DFT results

rhombohedral KAg2YCl6 [R-3] by r2SCANh+SOC => conventional cell volume (hexagonal axes) 900.6 Å³, number of formula units Z 3
B1 lead sulfide by DFT-r2SCAN => conventional cell volume 211.4 Å³, number of formula units Z 4, volume per atom 26.42 Å³